Task: estimate the r²SCAN+rVV10 shifted to the HSE06 gap result for NbAtCl3 (space group #71).
Answer: calculated onset–gap separation (E_onset − E_gap) 0.34 eV, photon energy hν at the 10 per micron onset of direct absorption 2.83 eV, 589 nm absorption coefficient due to k-conserving transitions 0.50 per μm and ideal PCE at 0.5 μm absorber thickness (direct transitions only) 16.9 %